Calculated properties

compound, symmetry, method, result
Si64C, Cmm2, DFT (r2SCAN), volume of the conventional unit cell (130 atoms) 2599 Å³
SmAgUO5, P-1, r²SCAN+rVV10, volume of the conventional unit cell 240.5 Å³; number of formula units Z 2
PtCu2Ga, P4/mmm, DFT (LDA), volume of the conventional unit cell 50.70 Å³; number of formula units Z 1
Ga2AlB3, P21/m, DFT (r2SCAN), volume of the conventional unit cell 281.0 Å³; number of atoms in the cell 24
CuCdI3, P-3m1, r²SCAN+rVV10, volume of the conventional unit cell 324.8 Å³; number of formula units Z 2; volume per atom 32.48 Å³
phenacite-type trigermanium tetranitride, -, revTPSS, volume of the conventional unit cell (14 atoms) 177.0 Å³
Pb2CoMnO6, R3, r²SCAN+U, volume of the conventional unit cell (hexagonal axes) 362.4 Å³; number of formula units Z 3
Rb3InS3, C2/m, r²SCAN+rVV10, volume of the conventional unit cell (28 atoms) 930.7 Å³
Ag2AuBi, F-43m, DFT-PBE, volume of the conventional unit cell (16 atoms) 339.7 Å³
Pb2ZnSnTe4, P4mm, DFT-PBEsol, volume of the conventional unit cell (Z = 1) 243.4 Å³
MoPt12, Im-3, revTPSS, volume of the conventional unit cell (Z = 2) 403.4 Å³
NaInSe2, R-3m, DFT (r2SCAN), volume of the conventional unit cell (hexagonal axes) 289.0 Å³; number of atoms in the cell 12
spinel CuIr2S4, -, DFT (r2SCAN), volume of the conventional unit cell (Z = 8) 957.6 Å³
Hf2PbN, P63/mmc, SevenNet-0 (machine-learned potential), volume of the conventional unit cell (8 atoms) 140.0 Å³; volume per atom 17.50 Å³
Ag2GeSiSe4, Fmm2, SevenNet-l3i5 (machine-learned potential), volume of the conventional unit cell 827.5 Å³; number of formula units Z 4
platinum disulphide (PtS2), Fd-3m, AM05, volume of the conventional unit cell 987.0 Å³; number of atoms in the cell 48